Computed values

Y$_{4}$CSeS$_{2}$ (P2/m) by DFT (r2SCAN) -> real part of the dielectric function at 633 nm 1.6, ε″(633 nm) 3.8
Ca-Mg-Ag compound Ca$_{2}$Mg$_{3}$Ag$_{4}$ (Cmce) by DFT (r2SCAN) -> real part of the dielectric function at 633 nm -17, ε″(633 nm) 7.1